Calculated properties

According to HSE06 + SOC, free holes in KC3O4N3 (C2/m, No. 12) has a thermoelectric power at 600 K and a carrier density of 1e+18 cm⁻³ of 607 μV K⁻¹, a thermoelectric power at 600 K and a carrier density of 1e+19 cm⁻³ of 410 μV K⁻¹, a thermoelectric power at 600 K and a carrier density of 1e+20 cm⁻³ of 219 μV K⁻¹ and a thermoelectric power at 600 K and a carrier density of 1e+21 cm⁻³ of 71 μV K⁻¹.
At the r²SCAN + SOC level, electron carriers in titanium aluminium carbide 312 MAX phase (remark: The undoped crystal's own electrons and holes change the coefficient by 10 μV/K or more up to 10²¹ per cm³ at 300 K, up to 10²¹ at 600 K and up to 10²¹ at 900 K, and the second set's often at heavier doping and lower temperature too. Those values, of which some even have their sign reversed, hang on the overlap, and on giving electrons and holes the same relaxation time. r2SCAN can close a real gap. HSE06 gives these bands no gap) shows a thermoelectric power at 600 K and a carrier density of 1e+18 cm⁻³ of 18 μV K⁻¹, a thermoelectric power at 600 K and a carrier density of 1e+19 cm⁻³ of 18 μV K⁻¹, a thermoelectric power at 600 K and a carrier density of 1e+20 cm⁻³ of 18 μV K⁻¹ and a thermoelectric power at 600 K and a carrier density of 1e+21 cm⁻³ of 14 μV K⁻¹.